Simulation summary

At the r2SCAN+rVV10 level, monolayer Bi2Se3 on VS2 shows an unrelaxed work of adhesion of 0.273 J/m^2, a sheet-to-surface distance of 3.24 Å and a WF of the contact of 5.66 eV. At the r2SCAN+rVV10 level, a Pb(111) contact to 1L antimonene shows an unrelaxed work of adhesion of 0.423 J/m^2, a sheet-to-surface distance of 3.21 Å, a WF of the contact of 3.90 eV and a vacuum-level shift ΔE_vac upon sheet adsorption of 0.215 eV.